DFT results

Calculations on intermetallic BaMgPd₂Ag₂ (#164) with PBEsol yield a conventional cell volume (Z = 1) of 132.8 Å³.

With r2SCAN, we obtain for MnFe₂SiGe (#6) a conventional cell volume (Z = 4) of 266.0 Å³.